| Crystal | Space group | Method | Remark | Total spin moment [μB/formula unit] |
|---|---|---|---|---|
| DyNiB4 | Pbam | r²SCAN | 4f moments left out | 0.00 |
| V3Mn2Fe intermetallic | P4/mmm, #123 | PBEsol | - | 0.37 |
| In2CoSn intermetallic | P63/mmc, #194 | WC | another spin order may be lower | 0.74 |
| lithium neodymium selenide LiNdSe2 | P3m1, #156 | r²SCAN+rVV10 | 4f moments left out | 0.00 |
| Cu2Al2SeS3 | C2, #5 | r²SCANh | - | 0.00 |
| LiNbSeS | P63mc | r²SCAN+rVV10 | - | 0.00 |
| TiMo2AlCo8 intermetallic | P3m1, #156 | rev-vdW-DF2 | another spin order may be lower | 3.86 |
| platinum copper germanide Pt4Cu3Ge | I4/mmm, #139 | r²SCAN | - | 0.00 |
| LaPtSn intermetallic | P-62m, #189 | r²SCAN | - | 0.00 |
| barium indium germanide Ba8In2Ge | C2/m, #12 | r²SCAN | - | 1.99 |
| RbP3O8 | C2, #5 | r²SCAN | - | 0.00 |
| chromium iron aluminum antimonide CrFeAlSb | P21, #4 | PBE | another spin order may be lower | 3.97 |